According to GGA-PBEsol, Pd3In2 (P-3m1) has a cell volume of 92.38 Å³ and a number of atoms in the cell of 5.
At the r²SCAN level, La2MgCo2 (Cmmm) shows a cell volume (10 atoms) of 247.0 Å³.
At the PET-OMat-S (machine-learned potential) level, Mn4SeTe3 (P-6m2) (remark: not the ground state) shows a cell volume of 178.0 Å³ and a number of formula units Z of 1.
According to r²SCAN+rVV10, K4Li2CaSiAs4 (I-42m) has a cell volume of 620.9 Å³ and a number of formula units Z of 2.